First-principles data

With r2SCAN+rVV10, we obtain for C3H5N3O8 [Cmc21] (-1.5% biaxial strain in the (001) plane, other dimensions held) (remark: doubtful) a CBM effective mass of 6.28 m_e.
With r2SCAN+U, we obtain for Mn3In2Sb3O14 [C2/m] a CBM effective mass of 0.30 m_e.